MACE-MPA-0 (machine-learned potential) predicts that RhCu2Al in P4/mmm has a compression modulus of 172 GPa. r²SCAN predicts that IrPTe in P21/c, no. 14 has a compression modulus of 155 GPa. r²SCAN predicts that LaMg6Ag in R-3m has a compression modulus of 41 GPa. LDA gives Nb4C3N in R-3m, no. 166 a compression modulus of 336 GPa.